Calculated properties

compound	space group	theory	onset of interband transitions [eV]	solar absorptance of an opaque sample [%]	daylight transmittance of a 10 nm film [%]	spectral width of the indefinite-permittivity range [eV]	absorptive part ε_2 of the interband dielectric function averaged from 800 to 2500 nm
YInPo₂	R-3m, no. 166	r2SCAN+rVV10	1.57	59	28	0.00	0.14
beta-lead dioxide	-	r2SCAN meta-GGA	0.52	80	72	0.00	2.5
WMo₂Te₂S₄	P3m1, no. 156	r2SCAN+rVV10	0.99	61	36	0.00	2.5
CaCuSb	P63/mmc	r2SCAN meta-GGA	1.42	54	16	0.00	0.33
Li₄Ba₂GeSi	Pmm2, no. 25	r2SCAN meta-GGA	0.58	57	29	0.00	5.4
Sc₂CS	R-3m, no. 166	r2SCAN meta-GGA	0.66	63	36	0.00	5.0